{"formula": "Mg4HfAu5", "sg": "P4/mmm", "xc": "r2SCAN meta-GGA", "orbital-resolved DOS at EF for Hf 5d (eV⁻¹ per Hf atom)": 1.00, "orbital-resolved DOS at EF for Au 5d (eV⁻¹ per Au atom)": 0.063}
{"formula": "AuBa₆As₂N", "sg": "P2₁/c", "xc": "r2SCAN+rVV10", "orbital-resolved DOS at EF for Ba 5d (eV⁻¹ per Ba atom)": 0.23, "orbital-resolved DOS at EF for Au 5d (eV⁻¹ per Au atom)": 0.011, "orbital-resolved DOS at EF for As 4s (eV⁻¹ per As atom)": 0.011, "orbital-resolved DOS at EF for As 4p (eV⁻¹ per As atom)": 0.041, "orbital-resolved DOS at EF for N 2p (eV⁻¹ per N atom)": 0.063}
{"formula": "CoMoTi₂", "sg": "Fm3̄m", "xc": "r2SCAN meta-GGA", "orbital-resolved DOS at EF for Ti 3d (eV⁻¹ per Ti atom)": 0.53, "orbital-resolved DOS at EF for Mo 4d (eV⁻¹ per Mo atom)": 0.99, "orbital-resolved DOS at EF for Co 3d (eV⁻¹ per Co atom)": 1.02}
{"formula": "ZnCu₆Mg₅", "sg": "Immm", "xc": "r2SCAN meta-GGA", "orbital-resolved DOS at EF for Cu 3d (eV⁻¹ per Cu atom)": 0.052, "orbital-resolved DOS at EF for Zn 3d (eV⁻¹ per Zn atom)": 0.007}
{"formula": "Au₂MgSrSi", "sg": "I4̄m2", "xc": "r2SCAN meta-GGA", "orbital-resolved DOS at EF for Sr 4d (eV⁻¹ per Sr atom)": 0.52, "orbital-resolved DOS at EF for Au 5d (eV⁻¹ per Au atom)": 0.095, "orbital-resolved DOS at EF for Si 3p (eV⁻¹ per Si atom)": 0.68}
{"formula": "VThB₄", "sg": "Cmmm", "xc": "r2SCAN meta-GGA", "orbital-resolved DOS at EF for Th 6d (eV⁻¹ per Th atom)": 0.12, "orbital-resolved DOS at EF for Th 5f (eV⁻¹ per Th atom)": 0.066, "orbital-resolved DOS at EF for V 3d (eV⁻¹ per V atom)": 0.24, "orbital-resolved DOS at EF for B 2p (eV⁻¹ per B atom)": 0.022}
{"formula": "SnAu₂Tb₂", "sg": "P4/mbm", "xc": "r2SCAN meta-GGA", "orbital-resolved DOS at EF for Tb 5d (eV⁻¹ per Tb atom)": 0.51, "orbital-resolved DOS at EF for Au 5d (eV⁻¹ per Au atom)": 0.042, "orbital-resolved DOS at EF for Sn 5s (eV⁻¹ per Sn atom)": 0.028, "orbital-resolved DOS at EF for Sn 5p (eV⁻¹ per Sn atom)": 0.28}
{"formula": "CaScZnGa", "sg": "F-43m", "xc": "r2SCAN meta-GGA", "orbital-resolved DOS at EF for Ca 3d (eV⁻¹ per Ca atom)": 0.52, "orbital-resolved DOS at EF for Sc 3d (eV⁻¹ per Sc atom)": 0.77, "orbital-resolved DOS at EF for Zn 3d (eV⁻¹ per Zn atom)": 0.007, "orbital-resolved DOS at EF for Ga 4s (eV⁻¹ per Ga atom)": 0.021, "orbital-resolved DOS at EF for Ga 4p (eV⁻¹ per Ga atom)": 0.15}